Computed values

ordered Mg$_{0.5}$Zn$_{0.5}$S$_{0.25}$Se$_{0.75}$ (R3m) by evGW0@r2SCAN → theoretical VBM–CBM gap 3.27 eV
InSiS$_{3}$ (P$\bar{3}$1m) by r2SCAN+D3(BJ) → orientationally averaged effective hole mass (harmonic average) 1.656 m_0, largest normal-mode wavenumber at the simulation cell's Brillouin-zone center 591.5 1/cm
AlN, lithium on the aluminum site complexed with yttrium on the aluminum site by PBE0 → (-/2-) thermodynamic transition level above the valence band edge 2.29 eV
In3Al3P5Sb (Cm) by DFT-PBEsol → atomic volume 24.1 A^3/atom
IrMgAsO$_{6}$ (P$\bar{3}$1c) by r2SCAN with spin–orbit coupling → magnetocrystalline anisotropy constant -4.30 MJ/m³
CuPtZrSc (F$\bar{4}$3m) by DFT-r2SCAN → density of states at the Fermi level 0.78 per eV per atom
m-HfO$_{2}$, potassium interstitial by r2SCAN with HSE06 band edges (remark: further charges may be stable) → zero-phonon energy for hole capture at a centre of charge 0 4.90 eV, lattice reorganization energy λ (h⁺ capture, initial q = 0) 0.61 eV, mean phonon energy of the q → q + 1 hole-capture transition with q = 0 68 meV, lower bound on the electron–phonon coupling strength (Huang–Rhys S) for hole capture at defect charge 0 8.9, classical activation barrier to radiationless hole capture at a centre of charge 0 7.59 eV, luminescence peak if a centre of charge 0 captures a hole radiatively 4.29 eV
MgH2 (Pbca), (121) surface by DFT-r2SCAN → surface ionization potential (IP) 5.59 eV
half-Heusler PtTbSb, nitrogen on the antimony site by r2SCAN with HSE06 band edges (remark: 4f levels left out) → (0/-) thermodynamic transition level above the valence band edge 0.24 eV, (0/-) thermodynamic transition level below the conduction band edge 0.58 eV
CdMg$_{2}$S$_{3}$ (Fdd2), nitrogen on the sulfur site, 16b lattice site, (x, y, z) = (0.0, 0.25, 0.37), growth limit where this defect forms most easily by r2SCAN with HSE06 band edges → formation energy ΔE$_{f}$ with the Fermi level at the center of the bandgap 2.62 eV
SrGa2AlGe (Imm2) by DFT-r2SCAN → absolute value of eQV_zz/h at the aluminum nucleus 4.74 MHz, highest ν$_{NQR}$(Al) 1.40 MHz, principal component of the electric field gradient at the germanium site -4.55 ×10²¹ V/m², EFG asymmetry (Ge) 0.45, absolute value of eQV_zz/h at the germanium nucleus 21.6 MHz, highest ν$_{NQR}$(Ge) 3.54 MHz
CrCuSe$_{2}$ (R3m) by DFT-r2SCAN → upper bound on the polarization switching barrier 211 meV atom⁻¹, upper limit on the depth of the polar energy well 67.9 meV atom⁻¹, upper bound on the ideal switching field 286 MV/cm, energy of the nonpolar reference structure relative to the polar phase 67.9 meV atom⁻¹
α-LiAlH4 (P21/c) by DFT-r2SCAN → theoretical density 0.94 g/cm³, energy relative to competing phases 28 meV atom⁻¹, cohesive energy per atom 2.62 eV atom⁻¹ [expt.: density 0.917 g/cm³ (monoclinic), cohesive energy 1472.7 kJ/mol (298 K)]
ordered Mg$_{0.25}$Hg$_{0.5}$Cd$_{0.25}$Te (I$\bar{4}$2m), promethium on the mercury site, in the growth regime where the defect forms most readily by r2SCAN+rVV10 with HSE06 band edges → formation energy ΔE$_{f}$ with the Fermi level at the center of the bandgap 1.10 eV
Al$_{2}$ScY$_{2}$ (P4/mbm) by DFT-r2SCAN → mean Bader basin volume V$_{Bader}$ of Y 18.9 Å3, mean Bader basin volume V$_{Bader}$ of Sc 19.6 Å3, mean Bader basin volume V$_{Bader}$ of Al 34.5 Å3
Ag$_{2}$CaS$_{2}$ (P$\bar{3}$m1) by DFT-r2SCAN → atomic volume 20.7 A^3/atom
LiGe$_{2}$N$_{3}$ (Cmc2$_{1}$) by DFT-r2SCAN → largest eigenvalue of κ$_{lat}$ (r2SCAN, phonon BTE, T = 300 K) 61.83 W m⁻¹ K⁻¹
C$_{9}$H$_{12}$N$_{4}$S (P$\bar{1}$) by r2SCAN+rVV10 → S 3p PDOS per atom integrated over occupied states 4.4, occupied S 3p band center relative to the valence band maximum -1.07 eV
Ba3SSe2 (Immm) by DFT-PBEsol → bulk modulus 42 GPa
InHg$_{2}$AgS$_{4}$ (I$\bar{4}$2m) by r2SCAN with spin–orbit coupling (remark: The undoped crystal's own electrons and holes change the coefficient by 10 μV/K or more up to 10¹⁹ per cm³ at 600 K and up to 10²⁰ at 900 K, and the second set's often at heavier doping and lower temperature too. Those values, of which some even have their sign reversed, hang on the gap, and on giving electrons and holes the same relaxation time. r2SCAN usually makes a gap too narrow. HSE06 gives these bands a gap of 0.90 eV) → Seebeck coefficient S (undoped, DOS scattering, 300 K) -375 μV/K, Seebeck coefficient S (undoped, DOS scattering, 600 K) -171 μV/K, Seebeck coefficient S (undoped, DOS scattering, 900 K) -112 μV/K
Nb$_{5}$ZrC$_{6}$ (C2/m), bromine interstitial by DFT-r2SCAN → Br-induced change in net cell magnetic moment (one atom added) 0.00 μ_B
ZrSiSe (Pnma) by r2SCAN+rVV10 → net magnetization 0.00 μ_B/atom
MgSiO3 post-perovskite (Cmcm), -1.2% uniaxial strain along [100] by AK13 (remark: doubtful) → orientationally averaged effective hole mass (harmonic average) 1.398 m_0
BiYTe (P4/nmm) by r2SCAN+rVV10 → shortest Bi–Bi distance 3.08 angstrom, minimum Y–Te interatomic distance 3.17 angstrom